Calculated properties

Crystal; Functional; Binding energy Eb [meV/Å^2]; d_interlayer [Å]
monolayer PbI2 stacked on monolayer BiOI; r2SCAN+rVV10; 9.38; 3.77